First-principles data

| Compound | Symmetry | Theory | ρ [g/cm3] | Energy relative to competing phases [meV per atom] | Cohesive energy of the solid [eV atom⁻¹] | Density of states at the Fermi level [per eV per atom] |
|---|---|---|---|---|---|---|
| NaTi2Se3 | P6_3/mmc, #194 | r²SCAN | 4.75 | 17 | 4.35 | 0.16 |